DFT results

CuAu-ordered AlGaAs2 (P-4m2); PBE; unit-cell volume 94.60 Å³; number of atoms in the cell 4